First-principles data

Within r2SCAN meta-GGA, La5Ni2Pd5 in C2/m is found to have a field gradient Vzz (Ni) of 5.29 ×10²¹ V/m², a field gradient's asymmetry (Ni) of 0.47, a quadrupole coupling size (Ni) of 20.7 MHz and a highest NQR line (Ni) of 10.7 MHz.
Within r2SCAN shifted to the HSE06 gap, NbO<sub>4</sub>Ta in I4<sub>1</sub>md is found to have a refractive index at long wavelengths of 3.03, an electronic permittivity of 9.16, a refractive index at 589 nm of 3.00, a birefringence at long wavelengths of 0.452, a birefringence at 589 nm of 1.093 and an onset of direct absorption at 1 per μm of 1.44 eV.
Within r2SCAN meta-GGA, the (111) pyrochlore Gd<sub>2</sub>O<sub>7</sub>Pb<sub>2</sub> surface is found to have a surface energy of 0.97 J/m².
Cu<sub>2</sub>SeSiTe<sub>2</sub> in Cmc2<sub>1</sub> was studied in r2SCAN meta-GGA, where its shear modulus equals 28.6 GPa, its Young's modulus equals 74.2 GPa, its Poisson ratio equals 0.30, its density equals 5.61 g/cm³, its hydrostatic bulk modulus equals 61.4 GPa and its universal anisotropy index equals 0.34.
Within r2SCAN meta-GGA, CsBiZnF6 in P-31c is found to have an energy above hull of 67 meV/atom, a cohesive energy of 3.73 eV/atom, a density of 4.61 g/cm³ and a formation energy with spin-orbit coupling of -2.589 eV/atom.
Mo<sub>3</sub>N<sub>4</sub>Nb in P6<sub>3</sub>mc was studied in r2SCAN meta-GGA, where its theoretical band gap equals 0.00 eV.
Mo<sub>4</sub>Nb<sub>5</sub>Pt in P4/mmm was studied in r2SCAN meta-GGA, where its shear modulus equals 70.4 GPa, its Young's modulus equals 191 GPa, its Poisson ratio equals 0.36, its density equals 10.4 g/cm³, its hydrostatic bulk modulus equals 225 GPa and its universal anisotropy index equals 0.61.
Within r2SCAN and r2SCAN+rVV10, Cs2AgNbS4 in Fddd is found to have a static dielectric constant of 6.4.
Within r2SCAN+rVV10, LuSe<sub>2</sub>Tl in R-3m is found to have an elastic constant (C11) of 87.8 GPa, an elastic constant (C12) of 23.5 GPa, an elastic constant (C13) of 31.3 GPa, an elastic constant (C33) of 86.2 GPa, an elastic constant (C44) of 31.5 GPa and an elastic constant (C14) of 12.6 GPa.
Within r2SCAN with HSE06 band edges, Cu on Be's site in BeCN2 in I-4m2 is found to have a unpaired electrons (charge +1) of 2, a unpaired electrons (charge 0) of 1 and a unpaired electrons (charge -1) of 0.00.
O<sub>6</sub>PbSrTaY in R3 was studied in r2SCAN meta-GGA, where its bulk modulus equals 119 GPa.
aluminium oxide in Pbcn was studied in r2SCAN meta-GGA, where its shear modulus equals 164 GPa and its Young's modulus equals 406 GPa. As measured, Al2O3 (corundum, R-3c) has a Young's modulus of 380 GPa (synthetic). As measured, Al2O3 (phase not stated) has a shear modulus of 153 GPa (ceramic).
Within r2SCAN meta-GGA, B<sub>2</sub>GeMn<sub>2</sub>Rh<sub>5</sub> in P4/mbm is found to have a states at the Fermi level of 0.19 per eV per atom.
Pt<sub>2</sub>ScSn<sub>2</sub>Zr in R3m was studied in r2SCAN meta-GGA, where its electrons per atom (filled shells, Sn 5s) equals 1.4, its band centre from the Fermi level (filled shells, Sn 5s) equals -7.38 eV, its electrons per atom (filled shells, Sn 5p) equals 3.1 and its band centre from the Fermi level (filled shells, Sn 5p) equals -2.46 eV.
Pb2P2O7 in P-1 was studied in r2SCAN shifted to the HSE06 gap+SOC, where its refractive index at long wavelengths equals 1.91, its electronic permittivity equals 3.65, its refractive index at 589 nm equals 1.95, its birefringence at long wavelengths equals 0.026, its birefringence at 589 nm equals 0.029 and its Abbe number equals 32.
Hg<sub>5</sub>S<sub>4</sub>Te in I-4m2 was studied in PET-OMAD-S (machine-learned potential), where its lowest optical phonon at the zone centre (negative if imaginary) equals 14.28 cm⁻¹.
non-crystalline Ta<sub>0.51</sub>Ga<sub>0.49</sub>O<sub>2.01</sub> was studied in r2SCAN meta-GGA (remark: a learned potential made the glass), where its static dielectric constant equals 13.181.
Within r2SCAN+rVV10, AsKLi<sub>2</sub> in Pmmn is found to have a density of 2.32 g/cm³, an energy above competing phases of -13 meV/atom and a cohesive energy of 2.52 eV/atom.
Cd<sub>3</sub>Sb<sub>3</sub>Tl<sub>2</sub> in C2/m was studied in r2SCAN shifted to the HSE06 gap+SOC, where its refractive index at long wavelengths equals 5.41, its electronic permittivity equals 29.3, its refractive index at 589 nm equals 4.66, its birefringence at long wavelengths equals 0.902, its birefringence at 589 nm equals 0.281 and its onset of direct absorption at 1 per μm equals 0.47 eV.
Within DFT-LDA, a nanosheet of MoReS<sub>4</sub> is found to have a work function of 4.65 eV.
Within r2SCAN with HSE06 band edges, a Cr interstitial defect in lead zirconate titanate 50/50 in R3m (remark: further charges may be stable) is found to have a zero phonon line (electron capture at charge +3) of 1.96 eV, a relaxation energy (electron capture at charge +3) of 0.60 eV, a mean phonon energy (electron capture at charge +3) of 54 meV, a classical barrier to nonradiative capture (electron capture at charge +3) of 0.78 eV, an emission peak if radiative (electron capture at charge +3) of 1.36 eV and an emission width at 300 K (electron capture at charge +3) of 0.48 eV.
Within r2SCAN+rVV10 shifted to the HSE06 gap, PbPa2Se6 in P-31m is found to have a theoretical onset above band gap of 0.15 eV, an onset of direct absorption at 10 per μm of 2.18 eV, a direct absorption at 589 nm of 5.4 per μm and an efficiency of an ideal solar cell 0.5 μm thick by direct absorption of 27.3 %.
A Mo atom occupying a Ti lattice site in half-Heusler GePtTi (1/8 substitution) was studied in r2SCAN meta-GGA, where its lattice constant a equals 5.957 Å, its mean distance from the doped site to its 4 nearest neighbours equals 2.591 Å and its change in volume per atom equals 0.498 %.
A defect pair of a Si-site vacancy and a H interstitial defect in disilicon dinitride oxide in Cmc2<sub>1</sub> was studied in HSE06 hybrid DFT (remark: the host may rearrange around v_Si–H_i(+1); v_Si can rearrange into a lower defect), where its binding energy (positive if they attract) (v_Si(0) + H_i(+1) → v_Si–H_i(+1)) equals 2.18 eV.
Within r2SCAN+rVV10, As<sub>2</sub>GeS<sub>6</sub>Tl<sub>2</sub> in P-3 is found to have a mean Bader charge (Tl) of 0.65 e, a mean Bader charge (Ge) of 1.39 e, a mean Bader charge (As) of 0.81 e and a mean Bader charge (S) of -0.72 e.
Within r2SCAN meta-GGA, CoHf<sub>2</sub>V<sub>3</sub> in R-3m (at 5 GPa) is found to have a volume of 15.0 Å³ per atom.
Within r2SCAN+U, CrSb(PO4)2 in P21/m (remark: without LO-TO splitting) is found to have a highest zone-center phonon of 1279 cm⁻¹.
Within r2SCAN meta-GGA, L12 LaTl<sub>3</sub> in Pm-3m is found to have an elastic constant (C11) of 73.6 GPa, an elastic constant (C12) of 38.8 GPa and an elastic constant (C44) of 24.9 GPa.
Ca<sub>2</sub>FN<sub>2</sub> in C2/c was studied in r2SCAN meta-GGA, where its colour CIELAB (L*) equals 53, its colour CIELAB (a*) equals 20, its colour CIELAB (b*) equals 27 and its colour CIELAB (C*) equals 34.
the (11-1) Cd<sub>2</sub>Mg<sub>2</sub>SeTe<sub>3</sub> surface in C2 (terminated by Mg over Te, from the bulk band edges) was studied in HSE06 hybrid DFT, where its surface ionization energy equals 6.10 eV.
Within r2SCAN shifted to the HSE06 gap, orthorhombic perovskite sodium metatantalate in Pnma is found to have a refractive index at long wavelengths of 2.08, an electronic permittivity of 4.31, a refractive index at 589 nm of 2.14, a birefringence at long wavelengths of 0.006, a birefringence at 589 nm of 0.007 and a Abbe number of 24.
Pnma NdRhO3(100) on Cmcm Ta3N5(001) was studied in r2SCAN+rVV10, where its work of separation equals 2.07 J/m², its shortest distance across equals 2.06 Å and its interface dipole equals -0.217 eV.